According to SCAN, LiIBr2 (P63/mmc) has an enthalpy of formation of -1.04 eV atom⁻¹.
According to DFT-r2SCAN, CuNiSe2 (P-1, triclinic) has an enthalpy of formation of -0.21 eV atom⁻¹.
At the r2SCAN+U level, KAg23Ni7AuF48 (P-1) shows an enthalpy of formation of -1.54 eV atom⁻¹.
At the DFT-r2SCAN level, BaY3Ru (P63/mmc) shows an enthalpy of formation of -0.18 eV atom⁻¹.
According to DFT-r2SCAN, RbLa(SO4)2 (P2/c, monoclinic) has an enthalpy of formation of -2.27 eV atom⁻¹.
According to DFT-r2SCAN, Ba2PtTiO6 (Fm-3m, cubic) has an enthalpy of formation of -2.56 eV atom⁻¹.
At the DFT-r2SCAN level, Cs2U3O8(TeO3)2 (P-1, triclinic) shows an enthalpy of formation of -2.56 eV atom⁻¹.
According to DFT-r2SCAN, Mg2Hg2TeSe3 (Pm, monoclinic) has an enthalpy of formation of -0.76 eV atom⁻¹.
At the DFT-r2SCAN level, Os4Al7Ge (P4mm, tetragonal) shows an enthalpy of formation of -0.49 eV atom⁻¹.
According to DFT-r2SCAN, TiTaMnCo (P4mm) has an enthalpy of formation of -0.23 eV atom⁻¹.
According to DFT-r2SCAN, TaNi4Ir (F-43m, cubic) has an enthalpy of formation of -0.32 eV atom⁻¹.
According to TPSS, TlAuSe (P4/nmm, tetragonal) (remark: doubtful: it includes the strain energy of another functional's geometry) has an enthalpy of formation of -0.07 eV atom⁻¹.